Computed values

When IrRuO3 [Pm, No. 6] is calculated with r2SCAN meta-GGA, the energy of formation is -0.9 eV per atom. We ran r2SCAN meta-GGA on HfMoSn [I4mm] and found that its energy of formation is -0.2 eV per atom. We ran OFR2 on AlZnNi3La [P2/m, No. 10] and found that its energy of formation is -0.4 eV per atom. We ran r2SCAN meta-GGA on CdSnS2 [R-3m, No. 166] and found that its energy of formation is -0.6 eV per atom. When Ga6InP7 [I-4m2, No. 119] is calculated with HSE06 hybrid DFT, the energy of formation is -0.5 eV per atom. We ran r2SCAN+rVV10 on NaSr2InBr6 [R3] and found that its energy of formation is -1.9 eV per atom. We ran DFT (PBEsol) on AgRb2F5 [P4/mmm, No. 123] and found that its energy of formation is -2.0 eV per atom. When AgCuMgSiTe4 [I-4] is calculated with r2SCAN+rVV10, the energy of formation is -0.3 eV per atom. We ran r2SCAN meta-GGA on GaMgCaSiAs [P3m1, No. 156] and found that its energy of formation is -0.7 eV per atom. When ThPbBa2O6 [P2_1/c, No. 14] is calculated with r2SCAN meta-GGA, the energy of formation is -2.8 eV per atom. When ZnHg3Se4 [I-42m, No. 121] is calculated with r2SCAN+rVV10, the energy of formation is -0.4 eV per atom. We ran r2SCAN meta-GGA on Mg3ScAlN4 [C2/c] and found that its energy of formation is -1.3 eV per atom. We ran r2SCAN meta-GGA on SrDy2O4 [Pnma] and found that its energy of formation is -3.7 eV per atom. We ran r2SCAN meta-GGA on NbYF6 [Imm2, No. 44] and found that its energy of formation is -3.7 eV per atom. We ran LAK on MgNaP [P4/nmm, No. 129] and found that its energy of formation is -0.7 eV per atom. We ran r2SCANh on Laves phase Bi2Cs and found that its energy of formation is -0.3 eV per atom.